With r²SCAN+rVV10, we obtain for BaNi₂S₆Sr in P-6m2 ((1+1) SL) a volume per atom of 20.6 Å^3/atom.

Calculations on Ru₄TaV₃ in R-3m with DFT (r2SCAN) yield a real relative permittivity (n² − k²) at 633 nm of 9.8 and an ε″(633 nm) of 33.

With HSE06+D3(BJ), we obtain for C₄H₅N₂O₃P in P2₁/c (remark: doubtful) an orientationally averaged effective hole mass (harmonic average) of 2.815 mₑ.

Calculations on Cs7Cu6F19 in P21/c with r²SCAN+U yield an E above hull of 0.0 meV per atom and a crystal density of 4.92 g cm⁻³.

Calculations on CoS₂ in Pa-3 with PBE0 yield a calculated lowest direct bandgap of 1.56 eV.

With hybrid DFT (HSE06), we obtain for a configurationally random alloy of Lu₂Ru₁.₂₅Sn₀.₇₅O₇ in Fd-3m a calculated Eg of 1.98 eV.

With DFT (r2SCAN), we obtain for MgCd2O3 in Cc (at 300 K) a third-order force as a percentage of the second-order force for classical thermal displacements of 22, a four-phonon scattering as a percentage of all scattering of heat-carrying phonons of 11 and a percentage of κ_lat carried by phonon coherences of 2.

Calculations on CaHfIn₂O₆ in R3 with DFT (r2SCAN) yield a C15 of 6.7 GPa.

Calculations on CsF₂Tl in C2/m with DFT (r2SCAN) yield an electron effective mass of 0.72 mₑ.

With r²SCAN+rVV10, we obtain for cubic TaN(100) on top of tetragonal LaOCl(001) (remark: this method failed a lab check: work of separation) a work per unit area to separate the interface into two free surfaces of 0.422 J/m2.

Calculations on Ta₂TiW₃ in P4/mmm with DFT (r2SCAN) yield a dNN(Ti–W) of 2.77 angstrom and a dNN(Ta–W) of 2.78 angstrom.

Calculations on AuMg₆Zn₅ in P2/m with DFT (r2SCAN) yield a volume per atom of 17.3 Å^3/atom.

With hybrid DFT (HSE06), we obtain for Cu₃PtRh₂ in Pm an electronic density of states near the Fermi level (within about 0.4 eV) of 0.678 states/eV per atom.

With DFT (r2SCAN), we obtain for Au₃Pd₂Ti₂ in C2/m a Fermi-level DOS projected onto Ti 3d orbitals (per eV per Ti atom) of 1.31, a Fermi-level DOS projected onto Pd 4d orbitals (per eV per Pd atom) of 0.15 and a Fermi-level DOS projected onto Au 5d orbitals (per eV per Au atom) of 0.091.

Calculations on NTm(210) in Fm-3m (NTm-terminated, with NTm beneath, from the bulk band edges) with DFT (r2SCAN) (remark: 4f levels left out) yield a surface ionization potential of 3.50 eV.

With DFT (r2SCAN), we obtain for Ba3Ag2Sn4 in C2/m an imaginary part of the interband dielectric function at 3 eV of 11 and an imaginary part of the interband dielectric function at 5 eV of 5.8.

Calculations on Cs₆OPo₂ in P-3m1 with r²SCAN+rVV10 shifted to the HSE06 gap yield a n∞ of 2.13, a high-frequency dielectric constant of 4.55, an index of refraction at 589 nm of 2.33, a birefringence Δn at long wavelengths of 0.027, a Δn at 589 nm of 0.064 and a direct-transition absorption onset at α = 1 × 10⁴ cm⁻¹ of 2.43 eV.

Calculations on Bi₂Mo₃O₁₂ in C2/c with DFT (r2SCAN) yield a principal EFG component Vzz at the Bi site of 8.09 ×10²¹ V/m², a Bi-site field-gradient asymmetry parameter of 0.40, a modulus of the bismuth nuclear quadrupole coupling e²Qq/h of 82.5 MHz and a highest zero-field quadrupole resonance frequency of the Bi nuclei of 13.6 MHz.

Calculations on AgHfPdZr in P4mm with DFT (r2SCAN) yield a worst-axis resistivity scaling figure of merit ρ0 × λ of 15.2 ×10⁻¹⁶ Ω m².

Calculations on Sc5HfAl6 in Immm with DFT (r2SCAN) yield a density of states at the Fermi level of 0.45 per eV per atom.

With DFT (r2SCAN), we obtain for Cu2GeTe3 in Imm2 (-0.5% uniaxial strain along [001]) an electronic density of states near the Fermi level (within about 0.2 eV) of 0.157 states/eV per atom.

With r²SCAN+rVV10, we obtain for GaSnSe3 in P-31m (+0.75% biaxial strain in the (0001) plane) a volume per atom of 26.1 Å^3/atom.

Calculations on substitutional zinc on the tin site (Zn_Sn) in rutile O₂Sn with hybrid DFT (HSE06) (remark: the host may rearrange around Zn_Sn(+2); shallow levels aren't counted) yield a most positive stable net charge of 2 e.

Calculations on Ag₂Ba₃Zn₃ in Cmcm with DFT (r2SCAN) yield an imaginary part of the interband dielectric function at 3 eV of 3.8 and an imaginary part of the interband dielectric function at 5 eV of 3.2.

Calculations on Hf2GaGe in P21/m with DFT (r2SCAN) yield an absorption cross section per unit volume of a small sphere in water from 400 to 700 nm of 13 μm²/μm³ and an absorption cross section per unit volume of a small sphere in water from 700 to 1350 nm of 6.0 μm²/μm³.

With DFT (r2SCAN), we obtain for InGaBAlP4 in Pm (-2.4% uniaxial strain along [001]) (remark: without LO-TO splitting) a highest-frequency Γ mode without LO–TO splitting of 647 cm⁻¹.

Calculations on bcc Li(100) on top of fcc Pb(100), lattice match 2 with r²SCAN+rVV10 yield a work per unit area to separate the interface into two free surfaces of 1.26 J/m2, a d_min (film–substrate) of 2.82 angstrom and a work function of Li minus that of Pb of -0.927 eV.

With DFT (r2SCAN), we obtain for a defect pair of chromium at an interstitial site and zinc at a substitutional site (Crᵢ–Zn_Si) in Si a complex binding energy (> 0 is attractive) for Zn_Si (q = 0) + Crᵢ (q = +1) → (Zn_Si-Crᵢ) (q = +1) of 1.59 eV, a complex binding energy (> 0 is attractive) for Zn_Si (q = -1) + Crᵢ (q = +1) → (Zn_Si-Crᵢ) (q = 0) of 1.47 eV and a complex binding energy (> 0 is attractive) for Zn_Si (q = -2) + Crᵢ (q = +1) → (Zn_Si-Crᵢ) (q = -1) of 1.27 eV.

Calculations on the Ca(001)–ζ-Fe2N-type W₂C(111) interface with r²SCAN+rVV10 yield a reversible work per unit area to separate the interface into two free surfaces of 2.37 J/m2, an adhesion work (no more than twice the surface energy of the metal) of 1.10 J/m2, a Young contact angle θY of 0 ° and an interfacial separation of 1.65 angstrom.

With r²SCAN+rVV10 with HSE06 band edges, we obtain for an antimony-on-aluminum antisite defect (Sb_Al) in ordered AlSb₀.₂₅As₀.₇₅ in P-43m an emission linewidth at room temperature for electron capture by the +2 charge state of 0.27 eV.

Calculations on Rb₂Pt₃CmS₆ in Fmmm with r²SCAN+rVV10 yield a dNN(Pt–S) of 2.33 angstrom, a shortest Cm–S bond length of 2.77 angstrom and a dNN(Rb–S) of 3.27 angstrom.

With r²SCAN+rVV10, we obtain for tetragonal Ta₅Ge₃(110) on top of α-AlAsO₄(10-12), lattice match 2 a d_min (film–substrate) of 1.91 angstrom.